DFT results

Crystal & Symmetry & Theory & Result \\
\hline
NaMnF3 & Pnma & r2SCAN+U & volume of the conventional unit cell (Z = 4) 252.6 Å³ \\
Be₂(HPO₃)(H₂PO₂)₂·H₂O & P1 & PBE & volume of the conventional unit cell (Z = 1) 284.2 Å³ \\
Sr3SnCl8 & I4/mmm & r²SCAN & volume of the conventional unit cell 677.0 Å³; number of formula units Z 2 \\
Sc2GaN3 & P-3m1 & PBE & volume of the conventional unit cell 65.64 Å³; number of formula units Z 1 \\